Calculations on Hf2Pd3Cu4 (C2/m) with r2SCAN yield a volume of 14.6 Å³/atom.
Calculations on TiV (P2_1/m) with PBEsol yield a volume of 14.7 Å³/atom.